DFT results

orthorhombic SiGe₃O₈ (space group #71); SevenNet-l3i5 (machine-learned potential); unit cell volume 222.1 Å³; number of formula units Z 2
tetragonal Mg₂CdZnO₄ (space group #99); MACE-MPA-0 (machine-learned potential); unit cell volume 88.83 Å³; number of atoms in the cell 8
tetragonal SrPd₄Bi₂ (space group #136); PET-OMat-S (machine-learned potential); conventional cell volume 307.4 Å³; number of atoms in the cell 14; volume per atom 21.95 Å³
A15 V₃Ga (space group #223); AM05; volume of the conventional unit cell 105.0 Å³; number of formula units Z 2; volume per atom 13.13 Å³
tetragonal Ba₃HfTi₂O₉ (space group #123); MACE-MPA-0 (machine-learned potential); conventional cell volume 205.9 Å³; number of formula units Z 1
monoclinic AgCdInS₃ (space group #9); r2SCAN+rVV10; unit cell volume 589.9 Å³; number of formula units Z 4
monoclinic PbGeSiO₆ (space group #3); SevenNet-l3i5 (machine-learned potential); volume of the conventional unit cell 165.1 Å³; number of atoms in the cell 9
trigonal CdBr₂ (space group #156); DFT-LDA; volume of the conventional unit cell (Z = 3) 246.2 Å³